First-principles data

According to r2SCAN-L, orthorhombic Al₂IrSc in Cmcm, #63 (remark: doubtful: it includes the strain energy of another functional's geometry) has a formation energy of -0.87 eV/atom. According to r2SCAN shifted to the HSE06 gap, monoclinic Ba₂LaO₆Os in C2/m, #12 has a computed onset above band gap of 0.71 eV, an onset of direct absorption at 10 per μm of 2.93 eV, a direct absorption at 589 nm of 0.00 per μm and an efficiency of an ideal solar cell 0.5 μm thick by direct absorption of 5.2 %. At the DFT-r2SCAN level, rhombohedral Bi₂CaO₆Te in R3, #146 shows a shear modulus of 11.8 GPa, a Young's modulus of 32.5 GPa, a Poisson ratio of 0.37, a density of 7.15 g/cm³, a hydrostatic bulk modulus of 30.2 GPa and a universal anisotropy index of 37. According to DFT-r2SCAN, orthorhombic Cs₂IrO₄Pd in Amm2, #38 has a nearest neighbours (Ir–O) of 1.91 Å, a nearest neighbours (Pd–O) of 2.01 Å and a nearest neighbours (Cs–O) of 2.96 Å. According to r2SCAN+U, triclinic Ca₂MnNbO₆ in P-1, #2 has a largest atomic moment of 3.32 μB, a magnetisation of 0.00 T and a lead of parallel spins over the best other order of -5.1 meV per magnetic atom. According to r2SCAN+rVV10, rhombohedral LiNa₁₂Tl₆ in R-3, #148 has a volume of 28.1 Å³/atom. According to DFT-r2SCAN, monoclinic AlCa₃Ga₂O₁₄Si₂Ta in C2, #5 has a formation energy of -3.04 eV/atom. According to DFT-r2SCAN, the 119Sn Mössbauer spectrum of Ag3SnP7 in P21/m has an isomer shift against CaSnO3 or SnO2 (Sn) of 1.98 mm/s, a quadrupole splitting (Sn) of 1.08 mm/s, a field gradient Vzz (Sn) of -12.6 ×10²¹ V/m² and a field gradient's asymmetry (Sn) of 0.46. At the r2SCAN+rVV10 level, non-crystalline Al₂O₃-SiO₂-BaO-SrO (24.8 mol% SiO₂, 12.4 mol% BaO and 7.8 mol% SrO, balance Al₂O₃) (remark: a learned potential made the glass) shows a density of 3.28 g/cm³. According to r2SCAN+U, monoclinic iron dititanate in C2/c, #15 has a hole mass (along b) of 3.0 m_e and a hole mass (along c) of 4.6 m_e. According to r2SCAN+rVV10, Cs2Tl3Br5 in C2/m (remark: has imaginary modes; without LO-TO splitting) has a highest zone-center phonon frequency of 103 cm-1. At the DFT-r2SCAN level, HfSnS3 in P21/c shows a computed least direct gap of 1.48 eV. According to PET-MAD-S 1.6 (machine-learned potential), the orthorhombic Cs₂SiZn (0 1 0) surface in Cmcm, #63 (thickness t = 7.8 Å) has a surface energy of 0.26 J/m2. According to DFT-r2SCAN, triclinic Cu₂F₈GaSr in P-1, #2 has a bulk modulus of 46 GPa. At the r2SCAN+rVV10 level, Ag2BiInS4 in Pmn21 shows a bulk over shear modulus of 4.06, a longitudinal sound speed of 3.14 km/s, a transverse sound speed of 1.35 km/s, a mean sound speed of 1.53 km/s, a Debye temperature of 156 K and a minimum lattice thermal conductivity of 0.38 W/(m K). At the HSE06 + spin-orbit coupling level, tetragonal Ag₂La₂O₂SeTe in P4mm, #99 shows a undoped Seebeck coefficient with scattering by density of states (900 K) of -858 μV/K.